Calculated properties

r2SCAN gives Sc12PdIn3 (P4/mmm) a formation energy relative to the convex hull of 73 meV/atom, an atomisation energy per atom of 4.07 eV atom⁻¹, a DOS(EF) of 0.80 per eV per atom, a Sommerfeld constant without mass enhancement of 30.1 mJ/(mol K²) and a ρ_calc of 4.57 g/cm3. r2SCAN predicts that Fe2Co2Ni2GaAl (P-4m2) has a formation energy relative to the convex hull of 61 meV/atom, an atomisation energy per atom of 4.63 eV atom⁻¹, a DOS(EF) of 0.46 per eV per atom, a Sommerfeld constant without mass enhancement of 8.64 mJ/(mol K²) and a ρ_calc of 7.85 g/cm3.